{"compound": "La5MnOs3O16", "space_group": "P-1", "method": "HSE06 hybrid DFT", "calculated min. direct gap [eV]": 2.06}
{"compound": "LiTi4Ru6SnSb3", "space_group": "R3m", "method": "r2SCAN+rVV10, without spin-orbit coupling, over all directions", "CBM effective mass [mₑ]": 0.97}
{"compound": "CaFe3N3", "space_group": "P21/m", "method": "r2SCAN+SOC", "magnetocrystalline anisotropy energy per unit volume [MJ/m³]": 0.60, "magnetocrystalline anisotropy (MCA) [meV per magnetic atom]": 0.10}
{"compound": "Y2CuAuAl6", "space_group": "P4mm", "method": "r2SCAN meta-GGA", "imaginary part of the interband dielectric function at 0.5 eV": 30, "imaginary part of the interband dielectric function at 0.75 eV": 49, "imaginary part of the interband dielectric function at 1 eV": 29, "imaginary part of the interband dielectric function at 1.25 eV": 32, "imaginary part of the interband dielectric function at 1.5 eV": 32, "imaginary part of the interband dielectric function at 2 eV": 27}